{"compound": "MoTa₈", "space_group": "I4/mmm", "system": "neutral N at an interstitial site, 27-atom supercell", "method": "DFT (r2SCAN)", "largest displacement of a host atom [angstrom]": 0.364}
{"compound": "Ag₈LaZn₄", "space_group": "C2/m", "system": "neutral Ag self-interstitial, 26-atom supercell", "method": "DFT (r2SCAN)", "largest displacement of a host atom [angstrom]": 2.299}
{"compound": "Au₃Bi₅Sb", "space_group": "P31m", "system": "neutral B at an interstitial site, 27-atom supercell", "method": "DFT (PBEsol)", "largest displacement of a host atom [angstrom]": 0.866}
{"compound": "Ta2Pd9Te", "space_group": "P4/mmm", "system": "neutral O interstitial, 24-atom cell", "method": "DFT (r2SCAN)", "largest displacement of a host atom [angstrom]": 0.472}
{"compound": "Ti3MoAl2", "space_group": "P-3m1", "system": "neutral Al vacancy, 54-atom cell", "method": "DFT (r2SCAN)", "largest displacement of a host atom [angstrom]": 0.278}